DFT results

| Crystal | Space group | Case | experiment | Functional | Remark | Result |
|---|---|---|---|---|---|---|
| AlB2-type yttrium diboride | - | - | - | DFT-r2SCAN | - | density of states within about 0.2 eV of the Fermi energy 0.288 states/eV per atom; Fermi-surface average of vF 6.477 10⁵ m/s; isotropically averaged Drude plasma energy 5.213 eV; basal-plane Drude plasma energy ħω_p 5.404 eV; ħω_p,c 4.808 eV; (ρλ)_avg over directions 12.15 10⁻¹⁶ Ω m² |
| Rh3Ag intermetallic | P4/mmm | - | - | DFT-PBEsol | - | density of states within about 0.2 eV of the Fermi energy 1.010 states/eV per atom; Fermi-surface average of vF 4.011 10⁵ m/s; G_VRH 108.2 GPa; Young's modulus (Voigt–Reuss–Hill average) 279.6 GPa; elastic stiffness c11 418.6 GPa; elastic stiffness c12 109.8 GPa |
| SnPb2SiGe4 | Amm2 | (010)-plane biaxial strain: -1.5% | - | DFT-r2SCAN | doubtful: the average over energy may be far from the value at the Fermi level itself, and can even change the other way | density of states within about 0.2 eV of the Fermi energy 0.066 states/eV per atom |
| LiGa2 | Fm-3m | - | - | DFT-r2SCAN | - | density of states within about 0.2 eV of the Fermi energy 0.344 states/eV per atom; Fermi-surface average of vF 12.67 10⁵ m/s; G_VRH 6.81 GPa; Young's modulus (Voigt–Reuss–Hill average) 19.38 GPa; elastic stiffness c11 48.80 GPa; elastic stiffness c12 37.85 GPa |
| Ag | Fm-3m | +4.5% shear strain between [110] and [001] | unstrained Ag (Fm-3m): plasma energy = 9.01 eV | DFT-PBEsol | - | density of states within about 0.2 eV of the Fermi energy 0.261 states/eV per atom; Fermi-surface average of vF 14.13 10⁵ m/s; isotropically averaged Drude plasma energy 9.201 eV; (ρλ)_avg over directions 8.361 10⁻¹⁶ Ω m²; τ 1.857 GPa |
| Ti3BPb | Pm-3m | lattice parameters set to Sc3BPb values | - | LDA (VWN) | - | density of states within about 0.2 eV of the Fermi energy 1.073 states/eV per atom; maximum atom-resolved spin moment 0.000 Bohr magnetons |
| GaVTe4 | P-6m2 | - | - | r²SCAN+rVV10 | - | density of states within about 0.2 eV of the Fermi energy 0.640 states/eV per atom; spin polarization near the Fermi level 10.77 %; maximum atom-resolved spin moment 1.536 Bohr magnetons |
| RuWN | P4/nmm | - | - | DFT-PBE | - | density of states within about 0.2 eV of the Fermi energy 0.707 states/eV per atom |
| H-phase Ti2AlN | - | (0001)-plane biaxial strain: -3% | - | BLYP | - | density of states within about 0.2 eV of the Fermi energy 0.473 states/eV per atom; strain energy Es 24.64 meV per atom; average in-plane stress (tensile positive) -10.14 GPa |
| HfWAlC (hafnium tungsten aluminum carbide) | P-6m2 | - | - | DFT-PBEsol | - | density of states within about 0.2 eV of the Fermi energy 0.535 states/eV per atom; G_VRH 118.9 GPa; Young's modulus (Voigt–Reuss–Hill average) 293.6 GPa; elastic stiffness c11 335.2 GPa; elastic stiffness c12 96.89 GPa; elastic stiffness c13 123.5 GPa |
| W2N | I41/amd | - | - | revPBE | - | density of states within about 0.2 eV of the Fermi energy 0.569 states/eV per atom |
| (1 0 0) ruthenium oxide surface | P42/mnm | 6.7 Å thick film | - | DFT-PBE | - | density of states within about 0.2 eV of the Fermi energy 0.710 states/eV per atom |